In in place of Al or Ga at the interface of Al0.25Ga0.75N on GaN(0001), 2.85×10¹⁴ per cm²; hybrid DFT (HSE06); dopant energy on the Ga sublattice deep inside GaN, relative to the primary interface site: 0.06 eV; ΔE vs. main interface site (Ga site, GaN atomic layer 1): 0.05 eV; energy at the Ga site in the second atomic layer of Al₀.₂₅Ga₀.₇₅N relative to the main interface site: 0.00 eV; dopant energy on the Ga sublattice deep inside Al₀.₂₅Ga₀.₇₅N, relative to the primary interface site: -0.02 eV
magnesium substituted for germanium or silicon at the interface of Si₀.₅Ge₀.₅ grown on Si(110), incorporated dose: 1.19x10^14 at/cm2; hybrid DFT (HSE06) (remark: another sort of site lies lower; the alloy is an ordered stand-in); relative energy when substituting for Si in the bulk-like region of Si (main interface site = 0): 0.52 eV; energy at the Si site in the second atomic layer of Si₀.₅Ge₀.₅ relative to the main interface site: 0.00 eV; energy at the Ge site in the second atomic layer of Si₀.₅Ge₀.₅ relative to the main interface site: 0.03 eV; dopant energy on the Ge sublattice deep inside Si₀.₅Ge₀.₅, relative to the primary interface site: -0.02 eV
Ge_Si at the C49-TiSi₂(131)/Si(111) interface, incorporated dose: 1.3x10^14 at/cm2; DFT (r2SCAN) (remark: an idealized interface; this method failed its lab check); relative energy when substituting for Si in the bulk-like region of Si (main interface site = 0): 0.07 eV; substitutional dopant energy in the sixth silicon atomic layer from the interface, referenced to the primary interface site: 0.06 eV; relative energy (Si site in the 3rd Si atomic layer vs. main interface site): 0.03 eV; energy on the substitutional site in the first atomic layer of Si relative to the main interface site: 0.00 eV; relative energy of the impurity substituting for Si in the first C49-TiSi₂ atomic layer, referenced to the main interface site: 0.03 eV; impurity energy on the silicon sublattice deep inside C49-TiSi₂, measured from the main interface site: 0.37 eV
Fe as an interstitial at the interface of SiO2 on Si(001), model with a dimer, 1.69×10¹⁴ per cm²; hybrid DFT (HSE06) (remark: this method puts another site lower; energies inside the insulator are largely the cost of charging the slab; an idealized interface; this method failed its lab check); energy of an interstitial in bulk Si relative to the main interface site: -0.23 eV; E(interstitial at interface) − E(main interface site): -0.14 eV
erbium impurity on the Ti site at the C49 TiSi₂(010)/Si₀.₅Ge₀.₅(001) interface, incorporated dose: 1.62x10^14 at/cm2; hybrid DFT (HSE06) (remark: an idealized interface; the same calculation in r2SCAN failed its lab check); substitutional impurity energy on the Ti site in the second atomic layer of C49-TiSi₂, relative to the main interface site: 0.00 eV; impurity energy on the titanium sublattice deep inside C49-TiSi₂, measured from the main interface site: 1.10 eV
Ge/Si(111) heterojunction with Li incorporated interstitially at the interface, incorporated dose: 1.95x10^14 at/cm2; DFT (r2SCAN); energy of an interstitial in bulk Si relative to the main interface site: -0.05 eV; E(interstitial at interface) − E(main interface site): 0.00 eV; energy of an interstitial in bulk Ge relative to the main interface site: 0.10 eV
Pb in place of Ge or Si at the interface of Si0.75Ge0.25 on Si(110), 1.19×10¹⁴ per cm²; DFT (r2SCAN) (remark: the alloy is an ordered stand-in); relative energy when substituting for Si in the bulk-like region of Si (main interface site = 0): 0.02 eV; relative energy when substituting for Si in the 5th Si atomic layer (main interface site = 0): 0.03 eV; relative energy (Si site in the 3rd Si atomic layer vs. main interface site): 0.01 eV; solute energy relative to the main interface site (Si site, second atomic layer on the Si side): 0.01 eV; energy on the substitutional site in the first atomic layer of Si relative to the main interface site: 0.00 eV; ΔE vs. main interface site (Si site, Si₀.₇₅Ge₀.₂₅ atomic layer 1): 0.01 eV